Calculated properties

When monoclinic TiSiO4 (space group C2/m) is calculated with r²SCAN, the volume of the unit cell (24 atoms) is 239.7 Å³.

We ran PET-OMat-S (machine-learned potential) on orthorhombic Ni3Co3Mg2C2 (space group Pmmm) and found that its unit cell volume (Z = 1) is 108.5 Å³.

We ran DFT-LDA on rhombohedral Ta2CS2 (space group R-3m) and found that its cell volume V (hexagonal axes) is 226.8 Å³ and its number of formula units Z is 3.

When orthorhombic In6AgZnAu4Y4Cd2 (space group Imm2) is calculated with GGA-PBEsol, the conventional cell volume is 776.1 Å³, the number of formula units Z is 2 and the volume per atom is 21.56 Å³.